1. Li4PtAg3AuSn3 [No. 156]: DFT (r2SCAN) net magnetic moment 0.00 μB/formula unit
2. Fe2Co3PtNi2 [No. 25]: DFT (PBEsol) (remark: another spin order may be lower) magnetic moment 11.76 μB/formula unit
3. CeCoAl [No. 62]: DFT (r2SCAN) magnetic moment 0.00 μB per formula unit
4. CoNi7 [No. 187]: DFT (r2SCAN) total spin moment per formula unit 7.04 μB
5. LiMg2Pt2Sb2 [No. 115]: DFT (r2SCAN) magnetic moment 0.00 μB/formula unit
6. NaTaWB6 [No. 160]: DFT (r2SCAN) net moment per formula unit 0.00 μB
7. BeSi2P2 [No. 141]: DFT (r2SCAN) magnetic moment per formula unit 0.00 μB
8. CaFeNiAs2 [No. 119]: HSEsol (remark: not the ground state) net moment 2.94 μB/formula unit
9. Hf3VS2Se6 [No. 156]: DFT-LDA (remark: another spin order may be lower) total magnetic moment per formula unit 1.08 μB
10. Gd2W2O9 [P21/c]: r2SCAN+U (remark: the magnetic order is undecided) total magnetic moment 0.00 μB/formula unit
11. CoHf2N2 [No. 139]: DFT (r2SCAN) total spin moment per formula unit 0.79 μB
12. VReO4 [No. 12]: DFT (r2SCAN) total spin moment 0.00 μB per formula unit
13. RuAsSe [No. 198]: DFT (r2SCAN) magnetic moment 0.74 μB per formula unit
14. ZrN [R-3m]: DFT (r2SCAN) net moment per formula unit 0.00 μB
15. GdRh2P2 [No. 129]: DFT (r2SCAN) (remark: the magnetic order is undecided) M_tot 0.00 μB per formula unit
16. antiperovskite MgCo3C: DFT-LDA (remark: other calculations of this phase find no net moment) net moment 0.72 μB/formula unit